Y3Ni3InSb2 (space group Imm2, No. 44) was studied in r2SCAN, with independent particles, where its Im(ñ) of the film at 365 nm equals 1.93 and its refractive index n of the film at 365 nm equals 3.10.

Within r2SCAN+rVV10, (CPSF6)(C2PF6)(C2SF6)14 (space group Pm, No. 6) is found to have a theoretical density of 2.43 g/cm³, an energy above the convex hull of competing phases of 570 meV atom⁻¹ and a crystal binding energy relative to isolated atoms of 3.81 eV atom⁻¹.

Zr5Ru4Ag (space group P4/mmm, No. 123) was studied in r2SCAN meta-GGA, where its mean imaginary part of the interband dielectric function from 800 to 2500 nm equals 39.

Within r2SCAN meta-GGA, Ca3In2NpN6 (space group C2/m, No. 12) is found to have a Np spin moment magnitude (with SOC) of 1.09 μB.

Sr3In2Si4 (space group C2/m) was studied in r2SCAN meta-GGA, where its plasma energy equals 1.71 eV, its r.m.s. Fermi speed equals 4.41 ×10⁵ m/s, its interconnect figure of merit ρλ equals 79.0 ×10⁻¹⁶ Ω m², its ħω_p,min equals 1.12 eV, its maximum plasma frequency equals 2.01 eV and its electrical resistivity times electron mean free path (ρ·λ) for transport along the best axis equals 58.8 ×10⁻¹⁶ Ω m².

CoRh6Ir (space group P4/mmm, No. 123) was studied in r2SCAN meta-GGA, where its electric field gradient Vzz at Co equals 4.91 ×10²¹ V/m², its Co quadrupolar asymmetry parameter ηQ equals 0.00, its abs(CQ) for Co equals 49.9 MHz and its highest nuclear quadrupole resonance frequency of cobalt equals 10.7 MHz.

Within r2SCAN+rVV10, YAuSnTe3 (space group Cmcm) is found to have a plasma energy of 0.26 eV, a r.m.s. Fermi speed of 2.22 ×10⁵ m/s, a ħω_p,min of 0.23 eV and a maximum plasma frequency of 0.31 eV.

Na2CuAuF8 (space group P-1, No. 2) was studied in r2SCAN meta-GGA, where its calculated band gap equals 1.5 eV.

ScMoO3 (space group R-3, No. 148) was studied in r2SCAN+U, where its net magnetic moment μ equals 0.0 μ_B/atom.

SrLaAuS3 (space group P2_1/m, No. 11) was studied in r2SCAN+rVV10, where its NN Au–S separation equals 2.52 Å, its NN La–S separation equals 2.86 Å and its NN Sr–S separation equals 3.03 Å.

Within r2SCAN+U, NiAlTeO6 (space group P4_2nm, No. 102) is found to have a splitting between the top valence band and the next same-spin band of 0.00 eV.

magnesium germanium nitride (space group R-3m, No. 166) was studied in vdW-DF2, where its reciprocal of the direction-averaged inverse hole effective mass equals 1.097 mₑ.

Within optPBE-vdW, MnAg3Zn4 (space group P4/mmm) is found to have a DOS within ~0.2 eV of EF of 0.331 states/eV per atom, a spin polarization around the Fermi energy of -20.00 % and a maximum atom-resolved spin moment of 2.684 μB.

a film of TiSi on Cd2SeTe (001) was studied in r2SCAN meta-GGA, where its interfacial energy equals 0.31 J/m^2.

HfV2CrC4 (space group R3m, No. 160) was studied in SevenNet-l3i5 (machine-learned potential), where its elastic modulus C44 equals 167.1 GPa, its Poisson's ratio νH in the Hill approximation equals 0.307, its longitudinal sound velocity vl (polycrystalline) equals 7.665 km s⁻¹, its shear sound speed (polycrystalline) equals 4.045 km s⁻¹ and its Debye temperature derived from elastic moduli equals 632.1 K.

Within r2SCAN+rVV10, amorphous Sb18Ge15Se67 (remark: a learned potential made the glass) is found to have a mass per unit volume of 4.63 g/cm³.

Within r2SCAN+rVV10, CsPdHCl6 (space group P-1, No. 2) is found to have an electron m* at 21° relative to [10−1] of 4.2 mₑ, an electron m* at 11° relative to [111] of 8.1 mₑ and an electron m* at 19° relative to [01−1] of 19 mₑ.

The Ta_Zr defect in ZrIr2In (space group P4/mmm, No. 123) (1 out of 8) was studied in DFT (PBEsol), where its substitution energy equals 1.4 eV.

Ti3MnC4 (space group Pm-3m) (double counting: fixed, bands: r2scan, kelvin: 600) was studied in r2SCAN+DMFT at 600 K with a fixed double counting, where its magnetic-ion contribution to the states at the poorer edge of the DMFT gap (0 if there is no gap or a wide band sets it) equals 0.00 %.

BaMgBiSb (space group I4/mmm) was studied in r2SCAN+rVV10, where its electric field gradient Vzz at Sb equals 2.05 ×10²¹ V/m², its Sb quadrupolar asymmetry parameter ηQ equals 0.00, its abs(CQ) for Sb equals 27.0 MHz and its highest nuclear quadrupole resonance frequency of antimony equals 8.09 MHz.

Within r2SCAN+rVV10, a (10-10)-oriented La3RuIn surface (space group P6_3/mmc, No. 194) (thickness t = 13.0 Å) is found to have a workfunction of 3.0 eV.

BaMg2In2N4 (space group P4_2/m, No. 84) was studied in r2SCAN meta-GGA, where its net magnetic moment μ equals 0.0 μ_B/atom.

Within r2SCAN meta-GGA, Ca4Ni3Ga (space group Pmm2, No. 25) is found to have a ΔHf of -0.2 eV atom⁻¹.

Within r2SCAN+rVV10, AgAuS (space group P2_1/m, No. 11) is found to have a pressure derivative of the band gap of -129 meV/GPa, a calculated band gap volume deformation potential of 5.04 eV, a calculated direct-gap volume deformation potential aV of 5.04 eV and an incompressibility K of 39.1 GPa.

The Al_i (q = 0) defect in YSc2AlC (space group P4/mmm, No. 123) (30-atom simulation cell) was studied in r2SCAN meta-GGA, where its maximum change in position of a host atom equals 1.147 Å.

Within optB88-vdW, Mg2CdTi3Ru3Ir3 (space group Imm2, No. 44) (remark: doubtful: it includes the strain energy of another functional's geometry) is found to have a ΔHf of -0.5 eV atom⁻¹.

Within a learned potential, amorphous Si–Y–Ta–O (21.2 at.% Si, 9.2 at.% Y, 3.8 at.% Ta and 65.8 at.% O) is found to have a mass per unit volume of 3.650 g/cm³, an atomic number density of 69.793 atoms/nm³ and a ⟨CN_cation⟩ of 4.808.

Within r2SCAN meta-GGA, Y5Co4Al3 (space group Pmc21) is found to have a theoretical density of 5.35 g/cm³, a crystal binding energy relative to isolated atoms of 4.43 eV atom⁻¹ and a density of states at the Fermi level of 0.598 per eV per atom.

Within r2SCAN meta-GGA, Ti4Ge3Si (space group P2_1/m, No. 11) is found to have a λep of 0.11, a relative contribution of the three lowest phonon branches to λ of 9 %, a superconducting critical temperature Tc of 0.00 K, a superconducting critical temperature Tc (anisotropic calculation) of 0.00 K, an electronic heat capacity coefficient renormalised by electron-phonon coupling of 4.3 mJ/(K² mol of formula units) and a total density of states at EF (spin up + spin down) of 0.20 per eV per atom.

Heusler TbPd2Sn was studied in r2SCAN meta-GGA, where its unscreened free-carrier plasma energy ħω_p equals 4.45 eV, its energy of the lowest plasmon mode equals 12.90 eV, its plasmonic figure of merit −ε′/ε″ at 633 nm equals 0.39, its opaque-surface solar absorptance α_sol equals 44 %, its fraction of daylight transmitted by a 10-nm-thick film equals 41 % and its mean imaginary part of the interband dielectric function from 800 to 2500 nm equals 32.

Within r2SCAN+rVV10, AgAuGa2Se4 (space group I-4, No. 82) is found to have a conduction-band density-of-states effective mass of 0.053 mₑ, an electron effective density of states (Nc) at room temperature of 3.1e+17 cm^-3, an energy difference between the first and second conduction bands of 2.16 eV, a hole effective mass mh* of 0.40 mₑ, a valence-band density-of-states effective mass of 0.53 mₑ and a Nv at room temperature of 9.8e+18 cm^-3.

Within r2SCAN+rVV10 with HSE06 band edges, the As_Se defect in CuAlP2Se6 (space group R3, No. 146) (site 9b, x/a = 0.03, y/b = 0.65, z/c = 0.98) is found to have a zero-phonon line for hole capture in charge state -1 of 1.19 eV, a reorganization energy for hole capture by the q = -1 defect of 0.41 eV, an average phonon energy for hole capture in charge state -1 of 15 meV, a S (Huang–Rhys, lower bound) for h⁺ capture at q = -1 of 27.8, a classical NMP hole-capture barrier (initial charge state -1) of 0.38 eV and a PL band maximum ħω_max for radiative capture of a VBM hole in charge state -1 of 0.78 eV.